{"compound": "Eu3GeO5", "space_group": "Cmc21", "method": "DFT-HSE06", "calculated minimum direct band gap [eV]": 1.51}